Calculations on VNiLiO$_4$ [Imma, orthorhombic] with Boltzmann equation in r²SCAN+U (remark: without scattering by spins) yield a lattice thermal conductivity anisotropy κ$_{max}$/κ$_{min}$ at 300 K (r2SCAN+U, BTE) of 1.45, a lattice thermal conductivity κ$_l$ along the lowest-conductivity direction, calculated with r²SCAN+U at 300 K of 7.22 W/m·K and an average lattice thermal conductivity at 300 K from the Boltzmann transport equation with r2SCAN+U of 8.87 W/m·K.
With Boltzmann equation in r²SCAN+U, we obtain for alpha-MnMoO4-type VCrO$_4$ [C2/m, monoclinic] (remark: without scattering by spins) a lattice thermal conductivity anisotropy κ$_{max}$/κ$_{min}$ at 300 K (r2SCAN+U, BTE) of 1.25, a lattice thermal conductivity along the least conductive direction at 300 K (BTE, r2SCAN+U) of 8.28 W/m·K and an average κ$_{lat}$ (r2SCAN+U, 300 K) of 9.28 W/m·K.
With Boltzmann equation in r²SCAN+U, we obtain for V$_2$SiO$_4$ [Fd$\bar{3}$m, cubic] (remark: without scattering by spins) a lattice thermal conductivity anisotropy κ$_{max}$/κ$_{min}$ at 300 K (r2SCAN+U, BTE) of 1.00, a lattice thermal conductivity along the least conductive direction at 300 K (BTE, r2SCAN+U) of 39.59 W/m·K, an average lattice thermal conductivity at 300 K from the Boltzmann transport equation with r2SCAN+U of 39.59 W/m·K and a κ$_l$,avg at T = 300 K and grain size d = 20 nm from r²SCAN+U of 9.72 W/m·K.